Simulation summary

## EuSe2 [P4/nmm]
r²SCAN results
volume: 24.6 Å³/atom

## PaU2Se3S3 [P-62m]
r²SCAN results
volume: 22.2 Å³/atom